Computed values

[DFT (r2SCAN)] BaSm2ZnO5 (Pnma): elastic stiffness C11 = 231 GPa, elastic stiffness C12 = 75.3 GPa, elastic stiffness C13 = 92.5 GPa, elastic stiffness C22 = 275 GPa, elastic stiffness C23 = 73.5 GPa, elastic stiffness C33 = 205 GPa
[DFT (r2SCAN)] CrFeCoGe (Imm2): elastic stiffness C11 = 306 GPa, elastic stiffness C12 = 49.0 GPa, elastic stiffness C13 = 126 GPa, elastic stiffness C22 = 312 GPa, elastic stiffness C23 = 159 GPa, elastic stiffness C33 = 228 GPa
[r²SCAN+U] Co7Sb2O12 (C2): elastic stiffness C46 = -18.5 GPa
[DFT (r2SCAN)] Fe8As (I4/mmm) (remark: elastically unstable): elastic stiffness C11 = 289 GPa, elastic stiffness C12 = 78.2 GPa, elastic stiffness C13 = 115 GPa, elastic stiffness C33 = 218 GPa, elastic stiffness C44 = 39.4 GPa, elastic stiffness C66 = -36.4 GPa
[DFT (r2SCAN)] YCuW2O8 (P-1): elastic stiffness C24 = 5.4 GPa, elastic stiffness C25 = 11.6 GPa, elastic stiffness C26 = -39.5 GPa, elastic stiffness C34 = 5.4 GPa, elastic stiffness C35 = -13.7 GPa, elastic stiffness C36 = -21.1 GPa
[DFT (r2SCAN)] Ag2NiCr2Se6 (C2/m): elastic stiffness C44 = 8.8 GPa, elastic stiffness C55 = 6.1 GPa, elastic stiffness C66 = 35.5 GPa, elastic stiffness C15 = -5.9 GPa, elastic stiffness C25 = -3.8 GPa, elastic stiffness C35 = -9.5 GPa
[r²SCAN+rVV10] Ba2SnTe2Se2 (P2_1/m): elastic stiffness C46 = -2.1 GPa
[DFT (r2SCAN)] low-temperature rhombohedral GaMo4S8: elastic stiffness C11 = 178 GPa, elastic stiffness C12 = 62.5 GPa, elastic stiffness C13 = 53.8 GPa, elastic stiffness C33 = 183 GPa, elastic stiffness C44 = 50.0 GPa, elastic stiffness C14 = 4.3 GPa
[DFT (r2SCAN)] LaRh2SbAs (P4/nmm): elastic stiffness C11 = 199 GPa, elastic stiffness C12 = 78.6 GPa, elastic stiffness C13 = 104 GPa, elastic stiffness C33 = 198 GPa, elastic stiffness C44 = 53.2 GPa, elastic stiffness C66 = 34.2 GPa
[r²SCAN+U] CeCr(PO4)2 (P-3): elastic stiffness C11 = 123 GPa, elastic stiffness C12 = 3.4 GPa, elastic stiffness C13 = 62.4 GPa, elastic stiffness C33 = 193 GPa, elastic stiffness C44 = 80.1 GPa, elastic stiffness C14 = 21.4 GPa
[DFT (r2SCAN)] Y2RhSi3 (P6_3/mmc): elastic stiffness C11 = 267 GPa, elastic stiffness C12 = 89.1 GPa, elastic stiffness C13 = 48.9 GPa, elastic stiffness C33 = 152 GPa, elastic stiffness C44 = 65.2 GPa
[r²SCAN+rVV10 and r²SCAN] NiP2Se6 (C2): elastic stiffness C44 = 3.2 GPa, elastic stiffness C55 = 7.7 GPa, elastic stiffness C66 = 27.1 GPa, elastic stiffness C15 = -1.1 GPa, elastic stiffness C25 = -0.8 GPa, elastic stiffness C35 = 0.1 GPa
[DFT (r2SCAN)] TaCoRuRh (Pmmm): elastic stiffness C44 = 178 GPa, elastic stiffness C55 = 162 GPa, elastic stiffness C66 = 170 GPa
[r²SCAN+U] V4O9 (C2/m): elastic stiffness C46 = -1.0 GPa
[DFT (r2SCAN)] ordered Hg0.25Zn0.75S (Pmn2_1): elastic stiffness C11 = 112 GPa, elastic stiffness C12 = 56.8 GPa, elastic stiffness C13 = 45.8 GPa, elastic stiffness C22 = 112 GPa, elastic stiffness C23 = 45.6 GPa, elastic stiffness C33 = 137 GPa
[DFT (r2SCAN)] NdBC (P2_12_12_1): elastic stiffness C11 = 206 GPa, elastic stiffness C12 = 63.6 GPa, elastic stiffness C13 = 60.5 GPa, elastic stiffness C22 = 222 GPa, elastic stiffness C23 = 47.2 GPa, elastic stiffness C33 = 256 GPa